Computed values

## tetragonal KZn4P2As (P4/mmm, No. 123)
MACE-MPA-0+D3(BJ) (machine-learned potential) results
cell volume (8 atoms): 163.8 Å³
volume per atom: 20.47 Å³

## IrAs3 (Im-3)
BLYP results
cell volume (Z = 8): 669.8 Å³
volume per atom: 20.93 Å³

## SnSi5 (Imm2)
PET-OMAD-S (machine-learned potential) results
cell volume (Z = 2): 264.3 Å³
volume per atom: 22.03 Å³

## BaSrTa2N2O4 (I4mm)
PBEsol results
cell volume: 271.6 Å³
number of formula units Z: 2

## In3Al2P2N2As (Pm)
PET-OMAD-S (machine-learned potential) results
cell volume (Z = 2): 387.3 Å³
volume per atom: 19.36 Å³

## monoclinic YIn2(BO3)3 (C2/c, No. 15)
HSE06 results
cell volume: 655.2 Å³
number of atoms in the cell: 60

## Y3Tl (Pm-3m)
PBEsol results
cell volume (Z = 1): 109.5 Å³

## orthorhombic CdZr3N (Cmcm, No. 63)
r²SCAN+D3(BJ)-ATM results
cell volume (20 atoms): 363.5 Å³

## Ag5W3 (Im-3m)
PET-OMat-S (machine-learned potential) results
cell volume (Z = 2): 271.2 Å³

## hexagonal ZrNbTiN3 (P6_322, No. 182)
rSCAN results
cell volume (Z = 2): 132.8 Å³

## columbite NiNb2O6
HSE06+D3 results
remark: D3 may have made this false
cell volume: 392.4 Å³
number of formula units Z: 4
volume per atom: 10.90 Å³

## triclinic FeVMoO7 (P-1, No. 2)
HSE06 results
cell volume (20 atoms): 287.6 Å³

## orthorhombic YMgSn (Pnma, No. 62)
r2SCAN results
cell volume: 304.7 Å³
number of atoms in the cell: 12

## Y2O3 (R-3c)
MS2 results
cell volume (hexagonal axes): 434.1 Å³
number of formula units Z: 6

## orthorhombic Sc3W2Se (Immm, No. 71)
PET-OMAD-S (machine-learned potential) results
cell volume: 236.5 Å³
number of atoms in the cell: 12

## rhombohedral La2IrZn16 (R3m, No. 160)
r2SCAN results
cell volume (hexagonal axes, Z = 3): 925.1 Å³

## orthorhombic VCu2Sn (Ama2, No. 40)
PBE results
cell volume (Z = 4): 241.7 Å³

## trigonal CoPtNiSi6 (P3m1, No. 156)
OFR2 results
cell volume: 123.5 Å³
number of formula units Z: 1
volume per atom: 13.72 Å³

## tetragonal YUO4 (P4/mmm, No. 123)
MACE-MPA-0 (machine-learned potential) results
cell volume (Z = 1): 77.57 Å³

## tetragonal GeSiS4 (I-4, No. 82)
r2SCAN results
cell volume: 279.2 Å³
number of formula units Z: 2
volume per atom: 23.27 Å³

## Pt (Fm-3m)
PW91 results
cell volume: 63.07 Å³
number of atoms in the cell: 4

## Cu3Cd2Zn (P63/mmc)
r2SCAN results
cell volume: 175.3 Å³
number of atoms in the cell: 12

## cubic RuAgGaAl (F-43m, No. 216)
optB88-vdW results
cell volume (16 atoms): 239.4 Å³

## orthorhombic CoHPO3·H2O (Ama2, No. 40)
r²SCAN+U+rVV10 results
cell volume (36 atoms): 347.0 Å³
volume per atom: 9.640 Å³